Simulation summary

Within HSEsol+SOC, niobium digermanide [Fddd, orthorhombic] is found to have a volume of the unit cell of 378.2 Å³ and a number of formula units Z of 8.

ScNbSnC [P63mc] was studied in DFT (r2SCAN), where its unit cell volume equals 133.1 Å³ and its number of formula units Z equals 2.

Within DFT-PBEsol, YGe2TaO8 [I-4m2, tetragonal] is found to have a volume of the conventional unit cell (Z = 2) of 284.1 Å³.

Within DFT (r2SCAN), CuAlGaO4 [Imma, orthorhombic] (remark: doubtful: the cells may differ in a second way, such as a distortion that only some of them made, so their differences needn't come from the stated change) is found to have a unit cell volume (28 atoms) of 273.7 Å³ and a volume per atom of 9.776 Å³.

TaSi [Cmcm, orthorhombic] was studied in MACE-MPA-0 (machine-learned potential), where its unit cell volume equals 119.1 Å³ and its number of formula units Z equals 4.

AgAu3Sb4Te4 [Cm, monoclinic] was studied in hybrid DFT (HSE06) (remark: doubtful: it relaxed to a cell whose proportions differ from the given one's by over 8%), where its volume of the unit cell equals 687.5 Å³ and its number of formula units Z equals 2.

LaYV2O8 [I-4m2] was studied in DFT (LDA), where its cell volume equals 324.9 Å³ and its number of atoms in the cell equals 24.

Within DFT (r2SCAN), In6GaSn2 [C2/m, monoclinic] is found to have a unit cell volume (18 atoms) of 467.6 Å³.

RbScSSe [R3m] was studied in DFT (r2SCAN), where its cell volume V (hexagonal axes) equals 311.9 Å³, its number of atoms in the cell equals 12 and its volume per atom equals 25.99 Å³.

FePt5 [P-62m, hexagonal] was studied in DFT-PBEsol, where its unit-cell volume (6 atoms) equals 87.95 Å³.

Within DFT (r2SCAN), elemental ruthenium is found to have a volume of the conventional unit cell of 27.10 Å³ and a number of atoms in the cell of 2.

SnSi9 [I-4m2, tetragonal] was studied in DFT-PBEsol, where its volume of the unit cell equals 425.8 Å³ and its number of formula units Z equals 2.

Sr2Mg2Hg [Immm] was studied in DFT (r2SCAN), where its unit cell volume (Z = 2) equals 325.4 Å³.

galena (lead monosulfide) [Fm-3m, cubic] was studied in WC, where its cell volume V (Z = 4) equals 209.3 Å³.

Within rVV10, MoSeTe [Imm2] is found to have a cell volume V (24 atoms) of 576.4 Å³.

Ru4Rh3 [P6_3/m, hexagonal] was studied in PET-OMat-S (machine-learned potential), where its volume of the unit cell (Z = 2) equals 194.3 Å³ and its volume per atom equals 13.88 Å³.

K2TlI3 [Immm, orthorhombic] was studied in r2SCAN+rVV10, where its cell volume (12 atoms) equals 512.5 Å³ and its volume per atom equals 42.71 Å³.

Fe5Ga7 [I4mm, tetragonal] was studied in MACE-MPA-0 (machine-learned potential), where its unit cell volume (Z = 2) equals 368.8 Å³.

LaPdPtAl2 [P4/nmm, tetragonal] was studied in DFT (r2SCAN), where its unit cell volume (Z = 2) equals 195.9 Å³ and its volume per atom equals 19.59 Å³.

Nb8C [P4/mmm, tetragonal] was studied in DFT (r2SCAN), where its volume of the conventional unit cell (9 atoms) equals 150.8 Å³.

Within DFT-PBE, ordered Ba0.75Sr0.25FI [I4mm, tetragonal] (remark: doubtful) is found to have a unit cell volume (24 atoms) of 756.2 Å³.

NiIr3 [Pm-3m, cubic] was studied in SevenNet-l3i5 (machine-learned potential), where its unit cell volume (4 atoms) equals 54.53 Å³.

Within DFT (r2SCAN), MgBeSi2P4 [I-4, tetragonal] is found to have a unit cell volume (Z = 2) of 300.2 Å³.

α-zirconium disulfate was studied in DFT (r2SCAN), where its volume of the unit cell (Z = 4) equals 517.9 Å³.

Within PET-MAD-S 1.6 (machine-learned potential), In2Al3AsP4 [R3m] is found to have a unit cell volume (hexagonal axes) of 690.0 Å³, a number of formula units Z of 3 and a volume per atom of 23.00 Å³.

CsRb2TlCl4 [P2/m, monoclinic] was studied in DFT-PBEsol, where its unit cell volume equals 284.8 Å³ and its number of formula units Z equals 1.

Within r2SCAN+rVV10, TaMoCoPt [Pmmm, orthorhombic] is found to have a conventional cell volume of 57.77 Å³ and a number of atoms in the cell of 4.

lithium hydride [Fm-3m, cubic] was studied in DFT (r2SCAN), where its unit cell volume (8 atoms) equals 65.06 Å³.

Ba3In2O3S3 [Imm2] was studied in MACE-MPA-0 (machine-learned potential), where its unit cell volume equals 532.6 Å³, its number of atoms in the cell equals 22 and its volume per atom equals 24.21 Å³.

wurtzite InN [P63mc] was studied in optB88-vdW, where its unit cell volume (Z = 2) equals 63.80 Å³.

VAl2 [P6/mmm, hexagonal] was studied in SevenNet-l3i5 (machine-learned potential), where its unit cell volume equals 44.22 Å³ and its number of formula units Z equals 1.

YVRu2 [P4/mmm, tetragonal] was studied in SevenNet-0 (machine-learned potential), where its unit cell volume (4 atoms) equals 66.04 Å³.